{"formula": "KZnBH4Cl2", "sg": "P2_1/m", "case": "p-type carriers", "xc": "HSE06 + SOC", "Seebeck coefficient at 900 K and a carrier concentration of 1e+18 cm⁻³ [μV/K]": 776, "Seebeck coefficient at 900 K and a carrier concentration of 1e+19 cm⁻³ [μV/K]": 577, "Seebeck coefficient at 900 K and a carrier concentration of 1e+20 cm⁻³ [μV/K]": 378, "Seebeck coefficient at 900 K and a carrier concentration of 1e+21 cm⁻³ [μV/K]": 177}
{"formula": "Y4C7", "sg": "P2_1/c", "case": "electron transport", "xc": "HSE06 + SOC", "Seebeck coefficient at 900 K and a carrier concentration of 1e+18 cm⁻³ [μV/K]": -687, "Seebeck coefficient at 900 K and a carrier concentration of 1e+19 cm⁻³ [μV/K]": -517, "Seebeck coefficient at 900 K and a carrier concentration of 1e+20 cm⁻³ [μV/K]": -320, "Seebeck coefficient at 900 K and a carrier concentration of 1e+21 cm⁻³ [μV/K]": -134}
{"formula": "HfSc2MgS6", "sg": "R3", "case": "electron transport", "xc": "r2SCAN + SOC", "Seebeck coefficient at 900 K and a carrier concentration of 1e+18 cm⁻³ [μV/K]": -815, "Seebeck coefficient at 900 K and a carrier concentration of 1e+19 cm⁻³ [μV/K]": -617, "Seebeck coefficient at 900 K and a carrier concentration of 1e+20 cm⁻³ [μV/K]": -419, "Seebeck coefficient at 900 K and a carrier concentration of 1e+21 cm⁻³ [μV/K]": -223}
{"formula": "BiLuO2", "sg": "R-3m", "case": "p-type carriers", "xc": "r2SCAN + SOC", "remark": "The undoped crystal's own electrons and holes change the coefficient by 10 μV/K or more up to 10²¹ per cm³ at 300 K, up to 10²¹ at 600 K and up to 10²¹ at 900 K, and the second set's often at heavier doping and lower temperature too. Those values, of which some even have their sign reversed, hang on the overlap, and on giving electrons and holes the same relaxation time. r2SCAN can close a real gap. HSE06 gives these bands no gap", "Seebeck coefficient at 900 K and a carrier concentration of 1e+18 cm⁻³ [μV/K]": -2, "Seebeck coefficient at 900 K and a carrier concentration of 1e+19 cm⁻³ [μV/K]": -2, "Seebeck coefficient at 900 K and a carrier concentration of 1e+20 cm⁻³ [μV/K]": -2, "Seebeck coefficient at 900 K and a carrier concentration of 1e+21 cm⁻³ [μV/K]": -3}
{"formula": "SrMo2O12As2", "sg": "P2_1/c", "case": "electron transport", "xc": "HSE06 + SOC", "Seebeck coefficient at 900 K and a carrier concentration of 1e+18 cm⁻³ [μV/K]": -799, "Seebeck coefficient at 900 K and a carrier concentration of 1e+19 cm⁻³ [μV/K]": -601, "Seebeck coefficient at 900 K and a carrier concentration of 1e+20 cm⁻³ [μV/K]": -403, "Seebeck coefficient at 900 K and a carrier concentration of 1e+21 cm⁻³ [μV/K]": -208}
{"formula": "Ga4SbAs3", "sg": "P-43m", "case": "holes", "xc": "HSE06 + SOC", "Seebeck coefficient at 900 K and a carrier concentration of 1e+18 cm⁻³ [μV/K]": 468, "Seebeck coefficient at 900 K and a carrier concentration of 1e+19 cm⁻³ [μV/K]": 389, "Seebeck coefficient at 900 K and a carrier concentration of 1e+20 cm⁻³ [μV/K]": 209, "Seebeck coefficient at 900 K and a carrier concentration of 1e+21 cm⁻³ [μV/K]": 88}
{"formula": "Sn3SrSe4", "sg": "Pm", "case": "electron transport", "xc": "HSE06 + SOC", "Seebeck coefficient at 900 K and a carrier concentration of 1e+18 cm⁻³ [μV/K]": -526, "Seebeck coefficient at 900 K and a carrier concentration of 1e+19 cm⁻³ [μV/K]": -410, "Seebeck coefficient at 900 K and a carrier concentration of 1e+20 cm⁻³ [μV/K]": -222, "Seebeck coefficient at 900 K and a carrier concentration of 1e+21 cm⁻³ [μV/K]": -91}
{"formula": "Zn4P6S18", "sg": "C2/m", "case": "electron transport", "xc": "HSE06 + SOC", "Seebeck coefficient at 900 K and a carrier concentration of 1e+18 cm⁻³ [μV/K]": -685, "Seebeck coefficient at 900 K and a carrier concentration of 1e+19 cm⁻³ [μV/K]": -486, "Seebeck coefficient at 900 K and a carrier concentration of 1e+20 cm⁻³ [μV/K]": -287, "Seebeck coefficient at 900 K and a carrier concentration of 1e+21 cm⁻³ [μV/K]": -73}
{"formula": "CuHg2GaS4", "sg": "I-4", "case": "electrons", "xc": "r2SCAN + SOC", "remark": "The undoped crystal's own electrons and holes change the coefficient by 10 μV/K or more up to 10¹⁸ per cm³ at 600 K and up to 10¹⁹ at 900 K, and the second set's often at heavier doping and lower temperature too. Those values hang on the gap, and on giving electrons and holes the same relaxation time. r2SCAN usually makes a gap too narrow. HSE06 gives these bands a gap of 0.97 eV", "Seebeck coefficient at 900 K and a carrier concentration of 1e+18 cm⁻³ [μV/K]": -95, "Seebeck coefficient at 900 K and a carrier concentration of 1e+19 cm⁻³ [μV/K]": -110}
{"formula": "AlPSe2S2", "sg": "P222", "case": "holes", "xc": "HSE06 + SOC", "Seebeck coefficient at 900 K and a carrier concentration of 1e+18 cm⁻³ [μV/K]": 685, "Seebeck coefficient at 900 K and a carrier concentration of 1e+19 cm⁻³ [μV/K]": 486, "Seebeck coefficient at 900 K and a carrier concentration of 1e+20 cm⁻³ [μV/K]": 289, "Seebeck coefficient at 900 K and a carrier concentration of 1e+21 cm⁻³ [μV/K]": 100}
{"formula": "spinel In2ZnO4", "sg": "Fd-3m", "case": "electron transport", "xc": "r2SCAN + SOC", "Seebeck coefficient at 900 K and a carrier concentration of 1e+18 cm⁻³ [μV/K]": -443, "Seebeck coefficient at 900 K and a carrier concentration of 1e+19 cm⁻³ [μV/K]": -250, "Seebeck coefficient at 900 K and a carrier concentration of 1e+20 cm⁻³ [μV/K]": -93}
{"formula": "cubic Pt3Zr", "case": "p-type carriers", "xc": "r2SCAN + SOC", "remark": "The undoped crystal's own electrons and holes change the coefficient by 10 μV/K or more up to 10²⁰ per cm³ at 300 K, up to 10²⁰ at 600 K and up to 10²⁰ at 900 K, and the second set's often at heavier doping and lower temperature too. Those values, of which some even have their sign reversed, hang on the overlap, and on giving electrons and holes the same relaxation time. HSE06 gives these bands no gap", "Seebeck coefficient at 900 K and a carrier concentration of 1e+18 cm⁻³ [μV/K]": -24, "Seebeck coefficient at 900 K and a carrier concentration of 1e+19 cm⁻³ [μV/K]": -23, "Seebeck coefficient at 900 K and a carrier concentration of 1e+20 cm⁻³ [μV/K]": -21, "Seebeck coefficient at 900 K and a carrier concentration of 1e+21 cm⁻³ [μV/K]": 9}
{"formula": "Zn2AgF5", "sg": "Cmcm", "case": "electron transport", "xc": "r2SCAN + SOC", "Seebeck coefficient at 900 K and a carrier concentration of 1e+18 cm⁻³ [μV/K]": -539, "Seebeck coefficient at 900 K and a carrier concentration of 1e+19 cm⁻³ [μV/K]": -343, "Seebeck coefficient at 900 K and a carrier concentration of 1e+20 cm⁻³ [μV/K]": -160}
{"formula": "Hg3MgTe4", "sg": "P-43m", "case": "electron transport", "xc": "r2SCAN + SOC", "remark": "The undoped crystal's own electrons and holes change the coefficient by 10 μV/K or more up to 10¹⁸ per cm³ at 600 K and up to 10¹⁸ at 900 K, and the second set's often at heavier doping and lower temperature too. Those values hang on the gap, and on giving electrons and holes the same relaxation time. r2SCAN usually makes a gap too narrow. HSE06 gives these bands a gap of 0.48 eV", "Seebeck coefficient at 900 K and a carrier concentration of 1e+18 cm⁻³ [μV/K]": -105, "Seebeck coefficient at 900 K and a carrier concentration of 1e+19 cm⁻³ [μV/K]": -114}
{"formula": "Ga2Ca3O6", "sg": "I4/mmm", "case": "electron transport", "xc": "HSE06 + SOC", "Seebeck coefficient at 900 K and a carrier concentration of 1e+18 cm⁻³ [μV/K]": -546, "Seebeck coefficient at 900 K and a carrier concentration of 1e+19 cm⁻³ [μV/K]": -349, "Seebeck coefficient at 900 K and a carrier concentration of 1e+20 cm⁻³ [μV/K]": -167}
{"formula": "BeS", "sg": "P6_3mc", "case": "electron transport", "xc": "r2SCAN + SOC", "Seebeck coefficient at 900 K and a carrier concentration of 1e+18 cm⁻³ [μV/K]": -625, "Seebeck coefficient at 900 K and a carrier concentration of 1e+19 cm⁻³ [μV/K]": -427, "Seebeck coefficient at 900 K and a carrier concentration of 1e+20 cm⁻³ [μV/K]": -232, "Seebeck coefficient at 900 K and a carrier concentration of 1e+21 cm⁻³ [μV/K]": -77}
{"formula": "TiCa2O4", "sg": "Fddd", "case": "electron transport", "xc": "r2SCAN + SOC", "Seebeck coefficient at 900 K and a carrier concentration of 1e+18 cm⁻³ [μV/K]": -594, "Seebeck coefficient at 900 K and a carrier concentration of 1e+19 cm⁻³ [μV/K]": -396, "Seebeck coefficient at 900 K and a carrier concentration of 1e+20 cm⁻³ [μV/K]": -208, "Seebeck coefficient at 900 K and a carrier concentration of 1e+21 cm⁻³ [μV/K]": -69}
{"formula": "La2OC2N4", "sg": "C2/c", "case": "p-type carriers", "xc": "r2SCAN + SOC", "Seebeck coefficient at 900 K and a carrier concentration of 1e+18 cm⁻³ [μV/K]": 807, "Seebeck coefficient at 900 K and a carrier concentration of 1e+19 cm⁻³ [μV/K]": 608, "Seebeck coefficient at 900 K and a carrier concentration of 1e+20 cm⁻³ [μV/K]": 410, "Seebeck coefficient at 900 K and a carrier concentration of 1e+21 cm⁻³ [μV/K]": 213}
{"formula": "sulvanite-type NbCu3Te4", "case": "electron transport", "xc": "r2SCAN + SOC", "remark": "The undoped crystal's own electrons and holes change the coefficient by 10 μV/K or more up to 10¹⁸ per cm³ at 900 K, and the second set's often at heavier doping and lower temperature too. Those values hang on the gap, and on giving electrons and holes the same relaxation time. r2SCAN usually makes a gap too narrow. HSE06 gives these bands a gap of 1.41 eV", "Seebeck coefficient at 900 K and a carrier concentration of 1e+18 cm⁻³ [μV/K]": -400, "Seebeck coefficient at 900 K and a carrier concentration of 1e+19 cm⁻³ [μV/K]": -540, "Seebeck coefficient at 900 K and a carrier concentration of 1e+20 cm⁻³ [μV/K]": -349, "Seebeck coefficient at 900 K and a carrier concentration of 1e+21 cm⁻³ [μV/K]": -163}
{"formula": "AlGaBaO4", "sg": "C2", "case": "p-type carriers", "xc": "HSE06 + SOC", "Seebeck coefficient at 900 K and a carrier concentration of 1e+18 cm⁻³ [μV/K]": 807, "Seebeck coefficient at 900 K and a carrier concentration of 1e+19 cm⁻³ [μV/K]": 609, "Seebeck coefficient at 900 K and a carrier concentration of 1e+20 cm⁻³ [μV/K]": 411, "Seebeck coefficient at 900 K and a carrier concentration of 1e+21 cm⁻³ [μV/K]": 217}
{"formula": "FeTiTe", "sg": "F-43m", "case": "electrons", "xc": "r2SCAN + SOC", "remark": "The undoped crystal's own electrons and holes change the coefficient by 10 μV/K or more up to 10¹⁸ per cm³ at 900 K, and the second set's often at heavier doping and lower temperature too. Those values hang on the gap, and on giving electrons and holes the same relaxation time. r2SCAN usually makes a gap too narrow", "Seebeck coefficient at 900 K and a carrier concentration of 1e+18 cm⁻³ [μV/K]": -680, "Seebeck coefficient at 900 K and a carrier concentration of 1e+19 cm⁻³ [μV/K]": -581, "Seebeck coefficient at 900 K and a carrier concentration of 1e+20 cm⁻³ [μV/K]": -388, "Seebeck coefficient at 900 K and a carrier concentration of 1e+21 cm⁻³ [μV/K]": -224}
{"formula": "MgSrH4", "sg": "Cmc2_1", "case": "electron transport", "xc": "r2SCAN + SOC", "Seebeck coefficient at 900 K and a carrier concentration of 1e+18 cm⁻³ [μV/K]": -736, "Seebeck coefficient at 900 K and a carrier concentration of 1e+19 cm⁻³ [μV/K]": -537, "Seebeck coefficient at 900 K and a carrier concentration of 1e+20 cm⁻³ [μV/K]": -341, "Seebeck coefficient at 900 K and a carrier concentration of 1e+21 cm⁻³ [μV/K]": -160}
{"formula": "Cu2GeTe3", "sg": "Imm2", "case": "p-type carriers", "xc": "r2SCAN + SOC", "remark": "The undoped crystal's own electrons and holes change the coefficient by 10 μV/K or more up to 10²¹ per cm³ at 300 K, up to 10²¹ at 600 K and up to 10²¹ at 900 K, and the second set's often at heavier doping and lower temperature too. Those values, of which some even have their sign reversed, hang on the overlap, and on giving electrons and holes the same relaxation time. r2SCAN can close a real gap", "Seebeck coefficient at 900 K and a carrier concentration of 1e+18 cm⁻³ [μV/K]": 1, "Seebeck coefficient at 900 K and a carrier concentration of 1e+19 cm⁻³ [μV/K]": 2, "Seebeck coefficient at 900 K and a carrier concentration of 1e+20 cm⁻³ [μV/K]": 7, "Seebeck coefficient at 900 K and a carrier concentration of 1e+21 cm⁻³ [μV/K]": 48}
{"formula": "Na3BS3", "sg": "C2/c", "case": "holes", "xc": "HSE06 + SOC", "Seebeck coefficient at 900 K and a carrier concentration of 1e+18 cm⁻³ [μV/K]": 810, "Seebeck coefficient at 900 K and a carrier concentration of 1e+19 cm⁻³ [μV/K]": 611, "Seebeck coefficient at 900 K and a carrier concentration of 1e+20 cm⁻³ [μV/K]": 413, "Seebeck coefficient at 900 K and a carrier concentration of 1e+21 cm⁻³ [μV/K]": 213}
{"formula": "TlP5", "sg": "Pmc2_1", "case": "electron transport", "xc": "HSE06 + SOC", "Seebeck coefficient at 900 K and a carrier concentration of 1e+18 cm⁻³ [μV/K]": -680, "Seebeck coefficient at 900 K and a carrier concentration of 1e+19 cm⁻³ [μV/K]": -482, "Seebeck coefficient at 900 K and a carrier concentration of 1e+20 cm⁻³ [μV/K]": -288, "Seebeck coefficient at 900 K and a carrier concentration of 1e+21 cm⁻³ [μV/K]": -109}
{"formula": "molybdomenite (PbSeO3)", "case": "p-type carriers", "xc": "r2SCAN + SOC", "Seebeck coefficient at 900 K and a carrier concentration of 1e+18 cm⁻³ [μV/K]": 733, "Seebeck coefficient at 900 K and a carrier concentration of 1e+19 cm⁻³ [μV/K]": 535, "Seebeck coefficient at 900 K and a carrier concentration of 1e+20 cm⁻³ [μV/K]": 337, "Seebeck coefficient at 900 K and a carrier concentration of 1e+21 cm⁻³ [μV/K]": 150}
{"formula": "andalusite-type Al2GeO5", "case": "p-type carriers", "xc": "HSE06 + SOC", "Seebeck coefficient at 900 K and a carrier concentration of 1e+18 cm⁻³ [μV/K]": 784, "Seebeck coefficient at 900 K and a carrier concentration of 1e+19 cm⁻³ [μV/K]": 586, "Seebeck coefficient at 900 K and a carrier concentration of 1e+20 cm⁻³ [μV/K]": 388, "Seebeck coefficient at 900 K and a carrier concentration of 1e+21 cm⁻³ [μV/K]": 191}
{"formula": "AlZnPS", "sg": "R3m", "case": "electron transport", "xc": "r2SCAN + SOC", "Seebeck coefficient at 900 K and a carrier concentration of 1e+18 cm⁻³ [μV/K]": -635, "Seebeck coefficient at 900 K and a carrier concentration of 1e+19 cm⁻³ [μV/K]": -437, "Seebeck coefficient at 900 K and a carrier concentration of 1e+20 cm⁻³ [μV/K]": -246, "Seebeck coefficient at 900 K and a carrier concentration of 1e+21 cm⁻³ [μV/K]": -96}
{"formula": "ilmenite-type ZnSiO3", "sg": "R-3", "case": "p-type carriers", "xc": "r2SCAN + SOC", "Seebeck coefficient at 900 K and a carrier concentration of 1e+18 cm⁻³ [μV/K]": 919, "Seebeck coefficient at 900 K and a carrier concentration of 1e+19 cm⁻³ [μV/K]": 721, "Seebeck coefficient at 900 K and a carrier concentration of 1e+20 cm⁻³ [μV/K]": 522, "Seebeck coefficient at 900 K and a carrier concentration of 1e+21 cm⁻³ [μV/K]": 324}
{"formula": "SnPbS3", "sg": "Pnma", "case": "electron transport", "xc": "r2SCAN + SOC", "remark": "The undoped crystal's own electrons and holes change the coefficient by 10 μV/K or more up to 10¹⁸ per cm³ at 900 K, and the second set's often at heavier doping and lower temperature too. Those values hang on the gap, and on giving electrons and holes the same relaxation time. r2SCAN usually makes a gap too narrow. HSE06 gives these bands a gap of 1.56 eV", "Seebeck coefficient at 900 K and a carrier concentration of 1e+18 cm⁻³ [μV/K]": -683, "Seebeck coefficient at 900 K and a carrier concentration of 1e+19 cm⁻³ [μV/K]": -510, "Seebeck coefficient at 900 K and a carrier concentration of 1e+20 cm⁻³ [μV/K]": -313, "Seebeck coefficient at 900 K and a carrier concentration of 1e+21 cm⁻³ [μV/K]": -120}
{"formula": "BaAg2SnS4", "sg": "I222", "case": "electrons", "xc": "r2SCAN + SOC", "remark": "The undoped crystal's own electrons and holes change the coefficient by 10 μV/K or more up to 10¹⁸ per cm³ at 900 K, and the second set's often at heavier doping and lower temperature too. Those values hang on the gap, and on giving electrons and holes the same relaxation time. r2SCAN usually makes a gap too narrow. HSE06 gives these bands a gap of 1.38 eV", "Seebeck coefficient at 900 K and a carrier concentration of 1e+18 cm⁻³ [μV/K]": -460, "Seebeck coefficient at 900 K and a carrier concentration of 1e+19 cm⁻³ [μV/K]": -304, "Seebeck coefficient at 900 K and a carrier concentration of 1e+20 cm⁻³ [μV/K]": -132}
{"formula": "AlHg2AgS4", "sg": "I-42m", "case": "p-type carriers", "xc": "HSE06 + SOC", "Seebeck coefficient at 900 K and a carrier concentration of 1e+18 cm⁻³ [μV/K]": 808, "Seebeck coefficient at 900 K and a carrier concentration of 1e+19 cm⁻³ [μV/K]": 610, "Seebeck coefficient at 900 K and a carrier concentration of 1e+20 cm⁻³ [μV/K]": 412, "Seebeck coefficient at 900 K and a carrier concentration of 1e+21 cm⁻³ [μV/K]": 213}